{"compound": "Mg3MoN4 (magnesium molybdenum nitride)", "space_group": "Pmn21", "method": "HSE06+BSE", "binding energy of the first direct exciton [eV]": 0.847, "E_opt (first bright exciton) [eV]": 3.828, "refractive index n at 589 nm with electron-hole interaction": 2.423}
{"compound": "monoclinic HfO2", "space_group": "P21/c", "system": "Lu on Hf's site next to Mg on Hf's site", "method": "HSE06", "remark": "the host may rearrange around Lu_Hf–Mg_Hf(+1); the host may rearrange around Mg_Hf(+1)", "binding energy E_b (Lu_Hf⁰ + Mg_Hf⁺¹ ⇌ (Lu_Hf-Mg_Hf)⁺¹, > 0 is attractive) [eV]": 0.58}
{"compound": "K4Zn2GeSi", "space_group": "Amm2", "method": "r2SCAN", "effective hole mass parallel to a [mₑ]": 0.81, "hole effective mass along [010] [mₑ]": 0.93, "m_h* (∥ c) [mₑ]": 2.5}
{"compound": "Nb-Au compound NbAu2", "space_group": "P6/mmm", "system": "at 300 K", "method": "r2SCAN", "remark": "These force constants put the top of the spectrum at 198 cm⁻¹, where frozen waves give 189, so the fit is doubtful", "median speed of heat-carrying phonons along the highest-κ direction [km/s]": 2.5, "median phonon lifetime (heat-carrying modes, κ_max direction) [ps]": 7.1}
{"compound": "SiAlZrOxNy glass (Si:Al:Zr = 65:21:14, O:N = 49:51)", "method": "r2SCAN+rVV10", "remark": "a learned potential made the glass", "dielectric constant (electronic part)": 3.71, "static permittivity ε_s": 9.09}
{"compound": "Ba2LaIr3O12 (barium lanthanum iridium oxide)", "space_group": "R-3m", "method": "r2SCAN", "shear modulus μ [GPa]": 50.5, "modulus of elasticity [GPa]": 132, "Poisson's ratio": 0.31, "density [g/cc]": 7.84, "bulk modulus (K) [GPa]": 113, "Ranganathan–Ostoja-Starzewski anisotropy index": 0.30}
{"compound": "ZrCuSi", "space_group": "Pnma", "method": "r2SCAN", "enthalpy of formation [eV atom⁻¹]": -0.71}
{"compound": "BaZrO3(100) (Pm-3m)/TiO2(100) (P42/mnm) stack", "method": "r2SCAN+rVV10", "W_sep [J m⁻²]": 1.21, "shortest nearest-neighbour distance across the interface [Å]": 1.76, "interface dipole (ID) [eV]": -1.55}
{"compound": "rock-salt NaF", "space_group": "Fm-3m", "method": "r2SCAN", "E_above_hull [meV/atom]": 0.0, "E_coh per atom [eV atom⁻¹]": 3.93, "density [g/cc]": 2.88, "lab value": "cohesive energy 182 kcal/mol, or 3.95 eV per atom (six-coordinate structure), density 2.79 g/cm³ (cubic, single crystal, 298 K)"}
{"compound": "Zr0.5Bi0.3Pb0.2O1.65 glass", "method": "r2SCAN+rVV10", "remark": "a learned potential made the glass", "Cahill-Pohl minimum thermal conductivity at 300 K [W/(m K)]": 0.60, "κ_min (Cahill-Pohl, high-T limit) [W/(m K)]": 0.63, "longitudinal sound velocity v_l [km/s]": 3.50, "shear-wave velocity V_S [km/s]": 1.93}
{"compound": "ZnAlON", "space_group": "Pmc21", "system": "Zn vacancy defect", "method": "r2SCAN+rVV10, against HSE06's band edges", "donor ionization energy ΔE_D from the conduction band edge [eV]": 3.23}
{"compound": "YNi5Al7", "space_group": "Imm2", "method": "r2SCAN", "computed band gap [eV]": 0.00}
{"compound": "GdIrSi3", "space_group": "I4mm", "method": "r2SCAN", "average atomic basin volume of gadolinium from Bader analysis [Å3]": 16.8, "average atomic basin volume of iridium from Bader analysis [Å3]": 26.0, "average atomic basin volume of silicon from Bader analysis [Å3]": 14.4}
{"compound": "RbPuP2S7", "space_group": "P21/c", "method": "r2SCAN", "ratio of bulk modulus to shear modulus": 1.90, "longitudinal wave speed c_L [km/s]": 3.20, "speed of sound (transverse waves) [km/s]": 1.78, "average sound velocity [km/s]": 1.98, "T_Debye [K]": 199, "κ_min [W/(m K)]": 0.43}
{"compound": "BeCdO2 (beryllium cadmium oxide)", "space_group": "I-42d", "system": "at 12 GPa", "method": "r2SCAN+D3(BJ)-ATM", "total (electronic + ionic) dielectric constant": 10.9}
{"compound": "La4AsPTe2", "space_group": "P2/m", "method": "r2SCAN+rVV10", "Te 5p PDOS at E_F (states/eV/Te atom)": 0.074}
{"compound": "Ga3B4As7", "space_group": "R3m", "method": "PBEsol", "elastic stiffness c33 [GPa]": 240.6, "elastic stiffness c44 [GPa]": 58.17, "Poisson's ratio (Voigt–Reuss–Hill average)": 0.219, "empirically estimated Vickers hardness [GPa]": 10.07, "polycrystalline P-wave velocity [km/s]": 5.889, "transverse elastic wave velocity in the polycrystal [km/s]": 3.531}
{"compound": "LiGeBO4", "space_group": "I-4", "method": "r2SCAN", "bulk elastic modulus [GPa]": 98}
{"compound": "Ti-Pt-In-Al compound Ti2Pt2InAl", "space_group": "P-6m2", "method": "r2SCAN", "magnetic moment [μB per atom]": 0.00}
{"compound": "Ti-Ru-Ir-In compound TiRuIrIn", "space_group": "F-43m", "method": "r2SCAN", "enthalpy of formation [eV atom⁻¹]": -0.63}
{"compound": "rock-salt ScSe", "space_group": "Fm-3m", "system": "+2% biaxial strain in the (001) plane, other dimensions held", "method": "MACE-MPA-0 (machine-learned potential)", "remark": "without LO-TO splitting", "highest-frequency Γ mode without LO–TO splitting [cm-1]": 192}
{"compound": "Pt4SeS3", "space_group": "P-4m2", "method": "r2SCAN", "shear modulus μ [GPa]": 32, "modulus of elasticity [GPa]": 90}
{"compound": "Mg11Cu4In9", "space_group": "Cmmm", "method": "r2SCAN", "Mg–Cu nearest-neighbor distance [Å]": 2.70, "Cu–In nearest-neighbor distance [Å]": 2.80, "Mg–In nearest-neighbor distance [Å]": 2.96}
{"compound": "K3Pu2O5F2", "space_group": "P-1", "method": "r2SCAN+U", "E_above_hull [meV/atom]": 87, "density [g/cc]": 5.82}